{"compound": "Nb3Te2Br4", "space_group": "P-1", "system": "(01-3) surface", "method": "r²SCAN+D4", "surface energy γ [J/m^2]": 0.18}
{"compound": "(12-32)-oriented rhombohedral NiS surface", "method": "DFT (r2SCAN)", "surface energy γ [J/m^2]": 0.65}